Simulation summary

[MACE-MPA-0 (machine-learned potential)] Hf5CN4 [C2/m], (100) surface, 13.9 Å film: surface energy = 2.5 J/m2
[r²SCAN] Sr3Ga3Al [C2/m], (010) surface, ending in Sr3Ga3Al over Sr3Ga3Al: surface energy = 0.8 J/m2